With r²SCAN+U, we obtain for SnMn2LiO6 [P1, triclinic] a computed direct band gap of 0.42 eV and a computed electronic band gap Eg with SOC included of 0.07 eV.